Ti2CuSb3 in P-4m2
functional: r2SCAN+rVV10
shear modulus G: 57 GPa
E: 144 GPa

L12 In3Sc
functional: r2SCAN meta-GGA
shear modulus G: 24 GPa
E: 65 GPa

tetragonal CoGdSi3 in No. 107
functional: r2SCAN meta-GGA
shear modulus G: 78.9 GPa
E: 197 GPa
Poisson's ratio: 0.25
D_calc: 6.39 g/cm³
bulk modulus: 129 GPa
elastic anisotropy index Aᵁ: 0.02

tetragonal Pd2LaSiP in No. 107
functional: r2SCAN meta-GGA
shear modulus G: 60.5 GPa
E: 157 GPa
Poisson's ratio: 0.30
D_calc: 7.61 g/cm³
bulk modulus: 129 GPa
elastic anisotropy index Aᵁ: 0.12

trigonal Al3Fe4Ti2 in No. 164
functional: r2SCAN meta-GGA
shear modulus G: 105 GPa
E: 258 GPa
Poisson's ratio: 0.23
D_calc: 5.87 g/cm³
bulk modulus: 159 GPa
elastic anisotropy index Aᵁ: 0.72